First-principles data

TlPaS3 in R-3 by r2SCAN+rVV10 => m*_DOS (electrons) 5.4 mₑ, CB effective density of states at room temperature 3.1e+20 cm^-3, E_CB2 − E_CB1 0.03 eV, effective mass of a hole (m*_h) 0.84 mₑ, valence-band density-of-states effective mass 0.84 mₑ, effective density of states in the valence band at room temperature 1.9e+19 cm^-3
LiScPu2O8 in Cmmm by r²SCAN => m*_DOS (electrons) 8.3 mₑ, CB effective density of states at room temperature 6e+20 cm^-3, spacing of the two lowest conduction bands in the spin channel of the CBM 0.11 eV, effective mass of a hole (m*_h) 3.0 mₑ, valence-band density-of-states effective mass 10 mₑ, effective density of states in the valence band at room temperature 8.4e+20 cm^-3